Simulation summary

When Ca3MgSc3Se8 in R-3m is calculated with r2SCAN, the permittivity at 633 nm (ε1) is 6.2 and the permittivity at 633 nm (ε2) is 0.35.
We ran r2SCAN on NiIr3Zn4 in I4/mmm, no. 139 and found that its permittivity at 633 nm (ε1) is -3.4 and its permittivity at 633 nm (ε2) is 15.
We ran r2SCAN on Y2Si3 in Cmcm and found that its permittivity at 633 nm (ε1) is -4.4 and its permittivity at 633 nm (ε2) is 20.
We ran r2SCAN on Ca2AlSi in Amm2, no. 38 and found that its permittivity at 633 nm (ε1) is 2.1 and its permittivity at 633 nm (ε2) is 17.